Simulation summary

ZnP<sub>2</sub> (Pna2<sub>1</sub>) / PET-MAD-S 1.6 (machine-learned potential) / conventional cell volume: 236.3 Å³ / number of atoms in the cell: 12
FeTaO<sub>4</sub> (F222) / r²SCAN+rVV10 / conventional cell volume (Z = 4): 292.8 Å³
Tm<sub>5</sub>Al<sub>2</sub>O<sub>2</sub> (Imma) / DFT (r2SCAN) / conventional cell volume (36 atoms): 768.6 Å³
NbMoN<sub>2</sub> (Pmc2<sub>1</sub>) / DFT-PBEsol / conventional cell volume (8 atoms): 82.09 Å³ / volume per atom: 10.26 Å³
SrInAlSe<sub>4</sub> (Ama2) / r²SCAN+rVV10 / conventional cell volume: 776.4 Å³ / number of atoms in the cell: 28 / volume per atom: 27.73 Å³
SiBI<sub>7</sub> (R3) / DFT (r2SCAN) / conventional cell volume (hexagonal axes, 27 atoms): 1237 Å³
LiAs (P4/mmm) / WC / conventional cell volume: 31.99 Å³ / number of atoms in the cell: 2
SnGeSi2O8 (P3m1) / rigid-ion Morse (force field) / conventional cell volume: 247.3 Å³ / number of atoms in the cell: 12 / volume per atom: 20.61 Å³
CePt<sub>4</sub>In (F-43m) / DFT (r2SCAN) / conventional cell volume (24 atoms): 442.8 Å³
Ga<sub>2</sub>Al<sub>2</sub>N<sub>3</sub>Sb (P3m1) / PET-OMat-S (machine-learned potential) / conventional cell volume: 119.1 Å³ / number of formula units Z: 1 / volume per atom: 14.88 Å³
SrSeO<sub>3</sub> (P2<sub>1</sub>/c) / DFT-PBE / conventional cell volume (Z = 4): 343.8 Å³ / volume per atom: 17.19 Å³
cubic CaZrF6 (Fm-3m) / hybrid DFT (HSE06) / conventional cell volume (32 atoms): 624.3 Å³
NaFeGe<sub>2</sub>O<sub>6</sub> pyroxene / DFT (r2SCAN) (remark: not the ground state) / conventional cell volume (Z = 4): 470.8 Å³
CdZnSeTe (P3m1) / Stillinger-Weber (force field) / conventional cell volume: 111.3 Å³ / number of formula units Z: 1
MgZr<sub>2</sub>O<sub>5</sub> (Cmcm) / DFT (r2SCAN) / conventional cell volume (32 atoms): 431.1 Å³
Na<sub>2</sub>Ca<sub>3</sub>Br<sub>6</sub>Cl<sub>2</sub> (R-3m) / r²SCAN+rVV10 / conventional cell volume (hexagonal axes): 1231 Å³ / number of formula units Z: 3